DFT-r2SCAN gives ZrFe₄Al₈ in I4/mmm a unit-cell volume (26 atoms) of 366.6 Å³.
DFT-r2SCAN gives Y₃AlO₆ in R3̄ a unit-cell volume (hexagonal axes) of 783.0 Å³, a number of atoms in the cell of 60 and a volume per atom of 13.05 Å³.
DFT-r2SCAN predicts that Hf2As2Se in P-3m1 has a unit-cell volume (5 atoms) of 113.8 Å³.
rev-vdW-DF2 gives Ge₄SiC₃ in P3m1 a unit-cell volume (Z = 1) of 119.0 Å³.
MACE-MPA-0 (machine-learned potential) gives TiAl2 in Cmmm a unit-cell volume of 189.1 Å³ and a number of atoms in the cell of 12.
DFT-PBEsol gives Sc₃Cu₄Si₄ in Immm a unit-cell volume (22 atoms) of 321.6 Å³.
r2SCAN+rVV10 predicts that Co2B in I4/mcm has a unit-cell volume (Z = 4) of 102.4 Å³.
SCAN gives Sn₂GeC in Pmm2 a unit-cell volume of 86.04 Å³, a number of formula units Z of 1 and a volume per atom of 21.51 Å³.